Computed values

[HSE06+SOC] hexagonal CsMo₃Se₃ (space group P6₃/m), positive charge carriers (holes): Seebeck coefficient at 300 K and a carrier concentration of 1e+18 cm⁻³ = 0 uV/K, Seebeck coefficient at 300 K and a carrier concentration of 1e+19 cm⁻³ = 3 uV/K